Simulation summary

RPBE run on Ti2NiB2 [Cmmm, #65], compare: mixture finished: V0 (RPBE) = 10.83 Å³ per atom, RPBE formation energy = -0.759 eV atom⁻¹, highest RPBE on-site magnetic moment = 0.00 Bohr magnetons